Calculated properties

Crystal & Space group & Functional & Result \\
\hline
galaxite (manganese aluminate) & - & B3LYP & volume of the conventional unit cell (Z = 8) 560.0 Å³; volume per atom 10.00 Å³ \\
Ni2Pt4Ge3 & Amm2 & SevenNet-l3i5 (machine-learned potential) & unit-cell volume 269.4 Å³; number of atoms in the cell 18; volume per atom 14.96 Å³ \\
PtIn$_{6}$Si$_{2}$O$_{9}$ & Fm$\bar{3}$m & DFT-r2SCAN & volume of the unit cell 987.8 Å³; number of formula units Z 4 \\
BaWSe$_{3}$ & Pm$\bar{3}$m & PET-OMat-S (machine-learned potential) & cell volume 129.6 Å³; number of atoms in the cell 5 \\
ScPtIn & P-62m & DFT-HSE06 & conventional cell volume 174.5 Å³; number of atoms in the cell 9 \\
MgScCo$_{4}$ & F$\bar{4}$3m & DFT-PBEsol & volume of the conventional unit cell 309.0 Å³; number of formula units Z 4 \\
ordered Ge$_{0.25}$Si$_{0.75}$O$_{2}$ & C2 & DFT-PBEsol & unit cell volume 352.7 Å³; number of atoms in the cell 24 \\
Y$_{3}$PdAg$_{2}$ & P$\bar{3}$m1 & DFT-r2SCAN & cell volume V 137.9 Å³; number of atoms in the cell 6 \\
RbKAg2Te2 & P-3m1 & DFT-r2SCAN & volume of the conventional unit cell 198.8 Å³; number of formula units Z 1; volume per atom 33.13 Å³ \\
Hf$_{2}$Ni$_{4}$ZnGa & P$\bar{3}$1m & DFT-r2SCAN & volume of the unit cell 336.4 Å³; number of atoms in the cell 24 \\
FeB-type YNi & Pnma & DFT-r2SCAN & conventional cell volume 160.7 Å³; number of formula units Z 4; volume per atom 20.09 Å³ \\
VWN3 & R-3 & r2SCAN+rVV10 & unit-cell volume (hexagonal axes) 302.4 Å³; number of atoms in the cell 30 \\
Mo2Cu & I4/mmm & DFT-PBEsol & unit-cell volume (Z = 2) 85.55 Å³ \\
In$_{2}$GaAlAs$_{4}$ & P$\bar{4}$m2 & BEEF-vdW & volume of the unit cell (8 atoms) 215.6 Å³ \\
MoNi2Si3 & Pmc21 & BLYP & unit cell volume (12 atoms) 165.5 Å³ \\
InGa$_{3}$P$_{3}$As & Amm2 & GFN1-xTB (tight binding) & unit cell volume 374.3 Å³; number of formula units Z 2 \\